L12 HfAl3
functional: PBEsol, quasi-harmonic to first order
mean linear CTE (300–1000 K, PBEsol): 12.6 ppm/°C
PBEsol coefficient of linear thermal expansion (CLTE) at 300 K, averaged over the three axes: 11.7 ppm/°C
average Grüneisen parameter at 300 K (PBEsol): 1.67

Sr(ClO4)2 (P4/nnc, #126)
functional: r2SCAN+rVV10
D_calc: 2.67 g/cm^3
atomisation energy per atom: 3.25 eV atom⁻¹
lab value: Sr(ClO4)2 (phase not stated): density = 3 g/cm³ (298 K)

SrN2 (I4/mmm, #139)
functional: r2SCAN+rVV10
enthalpy of formation: -0.7 eV atom⁻¹

anatase-type ZrO2 (I4_1/amd, #141)
functional: DD-r2SCANH with spin-orbit coupling
computed bandgap: 6.7 eV
lab value: ZrO2 (phase not stated): band gap = 5.8 eV